Computed values

When cubic intermetallic UCo4Ga in F-43m, #216 is calculated with r2SCAN, the unit cell volume is 306.9 Å³ and the number of atoms in the cell is 24.
When Ca2MnSbO6 in C2/m is calculated with r²SCAN+U, the unit cell volume is 237.2 Å³ and the number of formula units Z is 2.